r2SCAN meta-GGA predicts that Na3NbF7 in Cm has a DOS effective mass md* of the conduction band of 13 m0, a Nc at room temperature of 1.2e+21 cm⁻³, an energy difference from the first conduction band to the next with the same spin of 1.63 eV, a separation between the spin-up and spin-down conduction band minima of 0.55 eV, a hole effective mass of 36 m0 and a hole DOS effective mass of 16 m0.